crystal  symmetry  system  method  lowest energy found relative to the nearest pair (charge +1, 3.08 Å apart) [eV]  lowest energy found relative to the nearest pair (charge +1, 3.64 Å apart) [eV]  lowest energy found relative to the nearest pair (charge +1, 4.37 Å apart) [eV]
wurtzite AlN  P6_3mc  complex of a S dopant on a N site and a Sc dopant on an Al site  r²SCAN  -0.23  -0.07  0.10